DFT results

According to SevenNet-l3i5 (machine-learned potential), fergusonite YNbO4 (space group C2/c) has a cell volume of 307.2 Å³ and a number of atoms in the cell of 24.
According to HSE06, rhombohedral Tl2Ga2AlN5 (thallium gallium aluminum nitride) (space group R3m) has a volume of the unit cell (hexagonal axes, Z = 3) of 399.4 Å³.